DFT results

[r2SCAN] orthorhombic K1 Pt3 Si1 (Cmcm): ΔEf = -0.31 eV/atom